{"formula": "Rb2LiAlF6", "sg": "Fm-3m", "case": "element: Li, hole: whole", "xc": "r2SCAN, with a whole hole", "Li K-edge energy at the first inflection point (full core hole) [eV]": 62.20, "position of the lowest-energy peak in the lithium K-edge X-ray absorption spectrum calculated with a full 1s core hole [eV]": 62.60, "cross-section σ at the first lithium K-edge NEXAFS peak with a full 1s hole [Mb]": 34.91, "position of the lithium K-edge absorption maximum in the full core-hole (FCH) approximation [eV]": 62.60}